Computed values

trigonal Sn₄Zn₂S₃Se₃ (P3m1) was studied in r2SCAN+SOC, where its ΔE_f equals -0.47 eV per atom.
Within r2SCAN, tetragonal Hf₂Pt₉Sb (P4/mmm) is found to have a ΔE_f of -0.81 eV per atom.